| Crystal | Space group | System | Functional | Result |
|---|---|---|---|---|
| triclinic GaPSeS<sub>3</sub> | P1, #1 | - | r2SCAN+rVV10, averaged at 300 K | ⟨m<sub>h</sub>*⟩ 0.85 m0 |
| indium mononitride (InN) | - | at a pressure of 3 GPa | PBEsol | volumetric strain -2.073 % |
| monoclinic Hg<sub>3</sub>(SeO<sub>4</sub>)(TeO<sub>3</sub>)<sub>2</sub> | P2<sub>1</sub>, #4 | - | r2SCAN+rVV10 | cell volume per atom 15.0 Å3/atom |
| tetragonal CoPd<sub>2</sub>Be<sub>3</sub> | P4/mmm, #123 | - | r2SCAN | density ρ 8.10 g/cc; cohesion energy 4.52 eV atom⁻¹; DOS at E<sub>F</sub> 0.172 per eV per atom |